According to r2SCAN+rVV10, RbNbS3 [P63mc, hexagonal] has a volume of the conventional unit cell (Z = 2) of 259.2 Å³ and a volume per atom of 25.92 Å³.